Computed values

According to OFR2, DyNi2P2 [I4/mmm] has a volume of the unit cell of 138.7 Å³, a number of atoms in the cell of 10 and a volume per atom of 13.87 Å³.

At the r2SCAN level, CsSc3In2Se6 [P-1] shows a cell volume of 351.2 Å³ and a number of formula units Z of 1.

According to PBEsol, PbRhF6 [R-3m] has a unit cell volume (hexagonal axes, 24 atoms) of 316.5 Å³.

According to PBEsol, RuNiSi2 [P2_1] has a unit-cell volume (Z = 2) of 95.56 Å³.

At the PET-MAD-S 1.6 (machine-learned potential) level, InGa3AsSb3 [Pm] shows a volume of the conventional unit cell of 230.7 Å³, a number of formula units Z of 1 and a volume per atom of 28.84 Å³.

At the PBE level, Na2In2SiS6 [Cc] shows a unit cell volume (Z = 4) of 1152 Å³.

At the SevenNet-l3i5 (machine-learned potential) level, MgIn2HfO6 [R3] shows a unit cell volume (hexagonal axes, 30 atoms) of 373.8 Å³.

At the PET-OMat-S (machine-learned potential) level, D019 Fe3Ga shows a unit-cell volume (Z = 2) of 97.38 Å³ and a volume per atom of 12.17 Å³.

At the MACE-MPA-0 (machine-learned potential) level, TlGaPAs [Pmm2] shows a cell volume V (Z = 1) of 102.6 Å³ and a volume per atom of 25.65 Å³.

According to SevenNet-l3i5 (machine-learned potential), ZrIrAuAl [F-43m] has a unit cell volume of 271.2 Å³, a number of formula units Z of 4 and a volume per atom of 16.95 Å³.

According to r2SCAN+rVV10, Ga5InN6 [P3m1] has a unit-cell volume (Z = 1) of 143.5 Å³.

According to r2SCAN, SrZrNSF [Amm2] has a conventional cell volume (20 atoms) of 370.6 Å³.

At the PBE level, PbTa2O6 [C2/c] shows a cell volume V of 491.0 Å³ and a number of atoms in the cell of 36.

At the r2SCAN level, Na6AuSc5O12 [P-1] shows a volume of the conventional unit cell (Z = 1) of 286.1 Å³.

At the PBE0 level, K2Cd(CN)4 [Fd-3m] shows a unit cell volume of 2182 Å³ and a number of atoms in the cell of 88.

At the r2SCAN+D3(BJ)-ATM level, Ga6PAs5 [C222] shows a unit cell volume (Z = 2) of 529.3 Å³ and a volume per atom of 22.06 Å³.

At the PBEsol level, SrInAlGe2 [P3m1] shows a conventional cell volume of 122.1 Å³, a number of atoms in the cell of 5 and a volume per atom of 24.42 Å³.

At the r2SCAN level, NaBaVO4 [Cmcm] shows a unit cell volume of 446.9 Å³, a number of formula units Z of 4 and a volume per atom of 15.96 Å³.

At the r2SCAN level, Mn3Ir2Se8 [C2/m] (remark: not the ground state) shows a cell volume of 573.0 Å³ and a number of formula units Z of 2.

At the PET-OMat-S (machine-learned potential) level, MnNi3Ga [C2/c] shows a unit cell volume (20 atoms) of 234.1 Å³ and a volume per atom of 11.70 Å³.

According to BEEF-vdW, Mo2PtAg [Pmm2] has a conventional cell volume (4 atoms) of 64.18 Å³.

At the PBEsol level, zinc-blende AlP shows a conventional cell volume of 163.8 Å³ and a number of atoms in the cell of 8.

According to HSE06, TiWRuAl3 [Amm2] has a cell volume V of 176.4 Å³, a number of formula units Z of 2 and a volume per atom of 14.70 Å³.

According to PBE, hexagonal close-packed Tc has a conventional cell volume (2 atoms) of 28.88 Å³.